| compound | space group | theory | unit-cell volume (8 atoms) [Å³] |
|---|---|---|---|
| B20 CoGe | P213 | SevenNet-0 (machine-learned potential) | 100.6 |